First-principles data

| formula | space group | theory | result |
|---|---|---|---|
| NbSnSeS3 | Pm | PBE+D3(BJ) | unit cell volume 131.6 Å³; number of atoms in the cell 6 |
| NaAl(CO3)2 | R-3 | r2SCAN meta-GGA | unit cell volume (hexagonal axes) 290.7 Å³; number of atoms in the cell 30; volume per atom 9.690 Å³ |
| MgPt5P | #123 | r2SCAN+SOC | unit cell volume 106.2 Å³; number of atoms in the cell 7 |
| CaSn2Se3 | #71 | r2SCAN meta-GGA | unit cell volume (12 atoms) 326.8 Å³ |
| LaNiAs2 | #129 | PET-OMat-S (machine-learned potential) | unit cell volume (8 atoms) 163.7 Å³ |
| Sc3GeN2 | #194 | r2SCAN meta-GGA | unit cell volume (Z = 2) 167.8 Å³; volume per atom 13.98 Å³ |
| SrTb2S4 | #62 | r2SCAN meta-GGA | unit cell volume 694.1 Å³; number of atoms in the cell 28 |
| Ba2Nb2O7 | #12 | DFT (PBEsol) | unit cell volume 439.8 Å³; number of atoms in the cell 22; volume per atom 19.99 Å³ |
| Na2CdSnS4 | #82 | HSEsol | unit cell volume 418.2 Å³; number of atoms in the cell 16 |
| KEuPt2As2 | #164 | PET-OMat-S (machine-learned potential) | unit cell volume (6 atoms) 149.7 Å³ |
| Hf3TaN | #221 | r2SCAN+SOC | unit cell volume (Z = 1) 87.33 Å³ |
| NiIn3O6 | #146 | r2SCAN+U | unit cell volume (hexagonal axes) 354.6 Å³; number of atoms in the cell 30; volume per atom 11.82 Å³ |
| CsPr(SO4)2 | #52 | r2SCAN meta-GGA | unit cell volume (48 atoms) 748.3 Å³; volume per atom 15.59 Å³ |
| K5PuF9 | Cmc21 | r2SCAN+U | unit cell volume 1028 Å³; number of atoms in the cell 60; volume per atom 17.13 Å³ |
| LuNbO4 | #141 | HSE06 hybrid DFT | unit cell volume (24 atoms) 339.3 Å³ |
| Zn2TeS | #115 | AM05 | unit cell volume 93.57 Å³; number of atoms in the cell 4; volume per atom 23.39 Å³ |
| calcite-type GaBO3 | R-3c | BEEF-vdW | unit cell volume (hexagonal axes, 30 atoms) 269.7 Å³ |
| Nb | - | RPBE | unit cell volume (2 atoms) 36.99 Å³ |
| CsAlF4 | #189 | r2SCAN+rVV10 | unit cell volume 281.0 Å³; number of formula units Z 3 |
| Y2ZnNiSe5 | #8 | r2SCAN+rVV10 | unit cell volume (108 atoms) 2714 Å³; volume per atom 25.13 Å³ |
| BaHSeBr | #186 | r2SCAN meta-GGA | unit cell volume 246.1 Å³; number of formula units Z 2 |
| Cs2Ag2TiTe4 | #132 | r2SCAN+rVV10 | unit cell volume 632.7 Å³; number of atoms in the cell 18 |
| AuZn2Sn | P4/mmm | DFT (PBEsol) | unit cell volume 72.94 Å³; number of formula units Z 1 |
| W3Ni2Al4 | C222 | DFT (PBEsol) | unit cell volume 253.3 Å³; number of formula units Z 2 |
| Al4PAs3 | Pmm2 | GFN1-xTB (tight binding) | unit cell volume (8 atoms) 172.3 Å³ |
| Pb3SiGe4 | R3m | r2SCAN meta-GGA | unit cell volume (hexagonal axes, Z = 3) 674.2 Å³ |
| AcOBr | #129 | MACE-MPA-0+D3(BJ) (machine-learned potential) | unit cell volume 131.3 Å³; number of atoms in the cell 6 |
| KLaI4 | #13 | r2SCAN meta-GGA | unit cell volume (12 atoms) 606.1 Å³; volume per atom 50.51 Å³ |
| rock-salt MgSe | #225 | DFT (PBEsol) | unit cell volume (Z = 4) 161.7 Å³ |
| Li2SnI4 | #12 | DFT (PBEsol) | unit cell volume (Z = 2) 488.9 Å³; volume per atom 34.92 Å³ |
| Hf3Si3N8 | #166 | DFT (PBEsol) | unit cell volume (hexagonal axes, Z = 3) 450.4 Å³ |
| alpha-Sn | Fd-3m | DFT (PBE) | unit cell volume (8 atoms) 294.6 Å³ |